Calculated properties

[r2SCAN meta-GGA] Rb2PtNpO6 (I4/mmm): volume-normalized absorption cross section of a small nanosphere in water (400–700 nm) = 18 μm²/μm³, volume-normalized absorption cross section of a small nanosphere in water (700–1350 nm) = 7.6 μm²/μm³
[r2SCAN meta-GGA] LaZn2 (P-62m): volume-normalized absorption cross section of a small nanosphere in water (400–700 nm) = 16 μm²/μm³, volume-normalized absorption cross section of a small nanosphere in water (700–1350 nm) = 4.0 μm²/μm³
[r2SCAN meta-GGA] Hf8In2C3N3 (P-3m1): volume-normalized absorption cross section of a small nanosphere in water (400–700 nm) = 17 μm²/μm³, volume-normalized absorption cross section of a small nanosphere in water (700–1350 nm) = 5.2 μm²/μm³
[r2SCAN meta-GGA] PdPtB (P2/m): volume-normalized absorption cross section of a small nanosphere in water (400–700 nm) = 16 μm²/μm³, volume-normalized absorption cross section of a small nanosphere in water (700–1350 nm) = 7.4 μm²/μm³
[r2SCAN meta-GGA] ZrPt8Al2 (Immm): volume-normalized absorption cross section of a small nanosphere in water (400–700 nm) = 13 μm²/μm³, volume-normalized absorption cross section of a small nanosphere in water (700–1350 nm) = 4.3 μm²/μm³
[r2SCAN meta-GGA] Au4In (P21/c): volume-normalized absorption cross section of a small nanosphere in water (400–700 nm) = 20 μm²/μm³, volume-normalized absorption cross section of a small nanosphere in water (700–1350 nm) = 3.5 μm²/μm³
[r2SCAN meta-GGA] LaPtCuGa2 (P4/nmm): volume-normalized absorption cross section of a small nanosphere in water (400–700 nm) = 21 μm²/μm³, volume-normalized absorption cross section of a small nanosphere in water (700–1350 nm) = 5.6 μm²/μm³
[r2SCAN meta-GGA] CaTiPt (P4/nmm): volume-normalized absorption cross section of a small nanosphere in water (400–700 nm) = 20 μm²/μm³, volume-normalized absorption cross section of a small nanosphere in water (700–1350 nm) = 7.2 μm²/μm³
[r2SCAN meta-GGA] LaAu (Cmcm): volume-normalized absorption cross section of a small nanosphere in water (400–700 nm) = 33 μm²/μm³, volume-normalized absorption cross section of a small nanosphere in water (700–1350 nm) = 5.8 μm²/μm³
[r2SCAN meta-GGA] LiY4Ru3 (P4/mmm): volume-normalized absorption cross section of a small nanosphere in water (400–700 nm) = 19 μm²/μm³, volume-normalized absorption cross section of a small nanosphere in water (700–1350 nm) = 6.5 μm²/μm³
[r2SCAN meta-GGA] PtAsO4 (I41md): volume-normalized absorption cross section of a small nanosphere in water (400–700 nm) = 22 μm²/μm³, volume-normalized absorption cross section of a small nanosphere in water (700–1350 nm) = 13 μm²/μm³
[r2SCAN meta-GGA] Zr5In3S (P63/mcm): volume-normalized absorption cross section of a small nanosphere in water (400–700 nm) = 16 μm²/μm³, volume-normalized absorption cross section of a small nanosphere in water (700–1350 nm) = 4.8 μm²/μm³